- K2PuHfTe4 in P2/m, monoclinic: r²SCAN+rVV10 states at the Fermi level 0.47 per eV per atom
- ZrNiIrIn in F-43m, cubic: DFT (r2SCAN) states at the Fermi level 0.16 per eV per atom
- SrMg2Pt4Ge4 in I-42m, tetragonal: DFT (r2SCAN) states at the Fermi level 0.32 per eV per atom
- Sc4CuGa3 in Pmm2, orthorhombic: DFT (r2SCAN) states at the Fermi level 0.65 per eV per atom
- LaIr2SnGe in P4/nmm, tetragonal: DFT (r2SCAN) states at the Fermi level 0.59 per eV per atom
- Sc2RhGa5 in I4/mmm, tetragonal: DFT (r2SCAN) states at the Fermi level 0.45 per eV per atom
- Ca3Ta3VN8 in R-3m: DFT (r2SCAN) states at the Fermi level 0.29 per eV per atom
- Sr6P3O in Cmc21, orthorhombic: r²SCAN+rVV10 states at the Fermi level 0.23 per eV per atom
- Sc4HfPd5 in P4/mmm, tetragonal: DFT (r2SCAN) states at the Fermi level 0.72 per eV per atom
- AgCuSe3 in C2/c: DFT (r2SCAN) states at the Fermi level 0.39 per eV per atom
- TiPdAuIn in F-43m, cubic: DFT (r2SCAN) states at the Fermi level 0.56 per eV per atom
- TiCo6Sn6 in P6/mmm, hexagonal: DFT (r2SCAN) states at the Fermi level 0.40 per eV per atom
- HfTa2Ru3 in Cmmm, orthorhombic: DFT (r2SCAN) states at the Fermi level 0.80 per eV per atom
- Ca6Zn5Sn in Immm, orthorhombic: DFT (r2SCAN) states at the Fermi level 0.51 per eV per atom
- TiNi4Pt in P6/mmm, hexagonal: DFT (r2SCAN) states at the Fermi level 0.60 per eV per atom
- SrFe3Si2 in P63/mmc, hexagonal: DFT (r2SCAN) states at the Fermi level 0.46 per eV per atom